DFT results

Q: What does r2SCAN give for SrSiH2 (Pnma)?
A: The unit-cell volume is 252.2 Å³, the number of formula units Z is 4 and the volume per atom is 15.76 Å³.

Q: What does r2SCAN+rVV10 give for NiV2S4 (C2/m)?
A: The cell volume (Z = 2) is 203.9 Å³.